At the r2SCAN level, Ca2HfZrGe2O10 (space group P-1) (remark: doubtful: the cell and its end members may not have kept one structure) shows an energy of mixing from CaHfGeO5 and CaZrGeO5 in the C2/c structure of -2.217 meV/atom.